DFT results

According to r²SCAN+rVV10, BaCaMgSbAs (Cmc21) has an average on-site IFC (Ba) of 55 N/m, an average on-site IFC (Ca) of 69 N/m, an average on-site IFC (Mg) of 83 N/m, an average on-site IFC (Sb) of 88 N/m and an average on-site IFC (As) of 82 N/m.

At the r²SCAN+rVV10 level, MgCdSeS (P3m1) shows an average on-site IFC (Mg) of 94 N/m, an average on-site IFC (Cd) of 103 N/m, an average on-site IFC (Se) of 128 N/m and an average on-site IFC (S) of 114 N/m.